First-principles data

According to spin-polarised G0W0@HSE06 (with r2SCAN+U's spin-orbit coupling added), MnO5V2 in Cmcm (start: HSE06) has a SOC-corrected G₀W₀ bandgap (HSE06 starting point) of 4.25 eV, a conduction-band-edge exchange splitting ΔEex (G₀W₀/HSE06 + SOC) of 0.00 eV and an onset of unoccupied d states measured from EC (G0W0+SOC, HSE06 starting point) of 0.00 eV.